Calculated properties

Within hybrid DFT (HSE06), rhombohedral SrNiAu2 in R3m is found to have a volume of the unit cell (hexagonal axes, Z = 3) of 271.4 Å³ and a volume per atom of 22.62 Å³.

Within PET-OMAD-S (machine-learned potential), rhombohedral CdHgZr2S6 in R32 is found to have a unit cell volume (hexagonal axes, 30 atoms) of 658.8 Å³.